MnCo₃Ni [#160] was studied in GGA-PBEsol, where its unit-cell volume (hexagonal axes) equals 154.1 Å³ and its number of atoms in the cell equals 15.
ordered Hf₀.₅Ti₀.₅O₂ [#13] was studied in BLYP, where its unit-cell volume equals 160.0 Å³ and its number of atoms in the cell equals 12.
Within r²SCAN+rVV10, K₃VO₃S [#11] is found to have a unit-cell volume of 320.2 Å³ and a number of formula units Z of 2.
Within r²SCAN, Mg₂PdAg [#225] is found to have a unit-cell volume of 268.3 Å³ and a number of atoms in the cell of 16.
Within r²SCAN, Sm₃O₃(PO₄) [#12] is found to have a unit-cell volume (Z = 12) of 1936 Å³ and a volume per atom of 14.67 Å³.
Within GGA-PBE, RhPt [P4/mmm] is found to have a unit-cell volume of 29.80 Å³, a number of atoms in the cell of 2 and a volume per atom of 14.90 Å³.
Within GGA-PBEsol, Pd₄GeSi₃ [#6] is found to have a unit-cell volume of 121.0 Å³ and a number of formula units Z of 1.
Within r²SCAN, AgInGeS4 [I-4] is found to have a unit-cell volume of 329.0 Å³, a number of formula units Z of 2 and a volume per atom of 23.50 Å³.